Computed values

With r2SCAN, we obtain for Nb3MnFe8 [R3m] a states at the Fermi level of 0.73 per eV per atom.

Calculations on K5CuSb2 [R-3m] with r²SCAN + SOC yield a r2SCAN gap with the coupling of 1.23 eV.

Calculations on CaPtIrO6 [P-31c] (at 600 K) with r2SCAN yield a frequency below which heat is carried (50%) of 88 cm-1 and a frequency below which heat is carried (90%) of 155 cm-1.

With r2SCAN, we obtain for NbB2 [I41/amd] a phonon energy below which half of the resistivity at 77 K lies of 24 meV.

Calculations on the cubic Rb2KFeF6(111) surface (terminated by half a plane of K, with Rb beneath) with r²SCAN+U yield an outer atoms move out from slab middle (K) of 0.02 Å.

With HLE17, we obtain for Pb3Sn2S4Se [R3m] (-1.6% biaxial strain in the (0001) plane) a theoretical smallest direct gap of 0.763 eV.

Calculations on MnCu4Al5 [P4/mmm] (-2.25% biaxial strain in the (100) plane) with PBEsol+DMFT yield a largest lasting moment of a d shell in the paramagnet of 1.106 μB, a largest instantaneous moment of a d shell of 2.113 μB and a mass enhancement of the quasiparticles of 1.982.

Calculations on Ca2Te3O8 [P-1] with HSE06 yield a theoretical least direct gap of 4.38 eV, a theoretical band gap with spin-orbit coupling of 4.32 eV and a theoretical least direct gap with spin-orbit coupling of 4.36 eV.

Calculations on Mg3HgS4 [P-43m] (at 3 GPa) with evGW@r²SCAN yield a theoretical band gap of 4.01 eV.

With r²SCAN with HSE06 band edges, we obtain for S on O's site in As2O5 [P212121] (site 4a at 0.21 0.22 0.25, in equilibrium with the phases into which the crystal would decompose) a formation energy with Fermi level in mid gap of 3.84 eV.

With r2SCAN, we obtain for La2PdGa2 [C2/m] a plasma frequency of 2.17 eV, a rms Fermi velocity of 3.53 ×10⁵ m/s, a resistivity times mean free path of 39.4 ×10⁻¹⁶ Ω m², a lowest plasma frequency of 1.89 eV, a highest plasma frequency of 2.57 eV and a resistivity times mean free path along best axis of 29.4 ×10⁻¹⁶ Ω m².

Calculations on CeO(SeO4) [C2/c] with r2SCAN yield an energy above hull of 39 meV/atom, a cohesive energy of 4.87 eV/atom and a density of 4.11 g/cm³.